| crystal | symmetry | theory | result |
|---|---|---|---|
| iron trigallide (FeGa3) | P42/mnm | DFT (PBE) | cell volume (16 atoms) 257.8 Å³ |
| Cu3RuF7 | Cm | SevenNet-l3i5 (machine-learned potential) | cell volume 284.5 Å³; number of atoms in the cell 22; volume per atom 12.93 Å³ |
| In2ZrBr2I4 | C2/m | DFT (PBEsol) | cell volume 644.4 Å³; number of atoms in the cell 18 |
| HgTa2O6 | Imm2 | r²SCAN+rVV10 | cell volume 233.2 Å³; number of atoms in the cell 18 |
| Zr2Au3Ag | P4mm | DFT (PBEsol) | cell volume (Z = 1) 109.6 Å³; volume per atom 18.26 Å³ |
| TiMnIr6 | P-6m2 | DFT (PBEsol) | cell volume 109.2 Å³; number of formula units Z 1 |
| ordered In0.75Ga0.25N | P-43m | DFT (PBEsol) | cell volume (8 atoms) 114.6 Å³ |
| Cd3SeTe2 | Imm2 | DFT (PBEsol) | cell volume 381.6 Å³; number of atoms in the cell 12 |
| ordered Hf0.5Zr0.5Au | Pmmm | SCAN+rVV10 | cell volume (4 atoms) 74.86 Å³ |
| Bi2Se3 | P21/m | PET-MAD-S 1.6 (machine-learned potential) | cell volume 320.2 Å³; number of formula units Z 2 |
| LiRh2Sb | Fm-3m | r2SCAN meta-GGA | cell volume (Z = 4) 231.5 Å³ |
| Y2Ni2O5 | P42/m | DFT (PBEsol) | cell volume (Z = 2) 201.2 Å³ |
| RbSbV2O6 | I-42m | SevenNet-0 (machine-learned potential) | cell volume (20 atoms) 240.0 Å³; volume per atom 12.00 Å³ |
| Cd2MgSeTe2 | P3m1 | r2SCAN meta-GGA | cell volume (6 atoms) 194.5 Å³ |
| SrAl2TiO6 | R32 | MACE-MPA-0+D3(BJ) (machine-learned potential) | cell volume (hexagonal axes) 303.9 Å³; number of atoms in the cell 30 |
| Ge3S4Se2 | P3m1 | r²SCAN+rVV10 | cell volume 187.7 Å³; number of formula units Z 1 |
| Cs3SrTlPb3 | Cmc21 | r2SCAN meta-GGA | cell volume (Z = 4) 1539 Å³ |
| Ba7Zn2In4Sn6Br2 | R-3m | r²SCAN+rVV10 | cell volume (hexagonal axes) 2129 Å³; number of formula units Z 3 |
| TaPt2Al | P4/mmm | AM05 | cell volume (4 atoms) 59.93 Å³ |
| MgHfNi4 | F-43m | SevenNet-l3i5 (machine-learned potential) | cell volume 318.5 Å³; number of atoms in the cell 24 |
| Ba2BiNbO6 | I4/m | HSE06 hybrid DFT | cell volume (Z = 2) 312.2 Å³ |
| Zn6HgTe7 | R3m | DFT (PBE) | cell volume (hexagonal axes, Z = 3) 1281 Å³; volume per atom 30.50 Å³ |
| SrBaTi2O6 | P4/mmm | MACE-MPA-0 (machine-learned potential) | cell volume 126.8 Å³; number of atoms in the cell 10 |
| K2OsO2Br4 | I4/mmm | r²SCAN+D3(BJ)-ATM | cell volume (Z = 2) 474.6 Å³; volume per atom 26.37 Å³ |
| TiFeAs | P-62m | PET-OMat-S (machine-learned potential) | cell volume (Z = 3) 125.5 Å³; volume per atom 13.94 Å³ |
| WPt2Pd2 | C2/m | MACE-MPA-0 (machine-learned potential) | cell volume 153.5 Å³; number of atoms in the cell 10 |
| CaCu2Sn2 | Cmcm | SevenNet-0 (machine-learned potential) | cell volume (20 atoms) 436.1 Å³; volume per atom 21.81 Å³ |
| SrCuGe3 | I4mm | r2SCAN meta-GGA | cell volume 199.5 Å³; number of atoms in the cell 10 |
| Au2GeBi2 | P-1 | r2SCAN meta-GGA | cell volume (Z = 2) 245.2 Å³ |
| Ba3Hf2SnO9 | P-3m1 | PW91 | cell volume 222.1 Å³; number of formula units Z 1 |
| carbon dioxide (CO2) | P42/mnm | r²SCAN+rVV10 | cell volume (6 atoms) 80.94 Å³ |
| Mg6Sb3As | R-3m | MACE-MPA-0 (machine-learned potential) | cell volume (hexagonal axes) 850.6 Å³; number of formula units Z 3 |